First-principles data

monoclinic Ca5Mg6 in C2/m by r2SCAN meta-GGA → energy above hull (E_hull) 66 meV atom⁻¹, cohesive energy (E_coh) 1.92 eV per atom, DOS at EF 0.64 per eV per atom, band value of the electronic specific heat coefficient 16.6 mJ/(mol K²), volumetric mass density 1.71 g/cm^3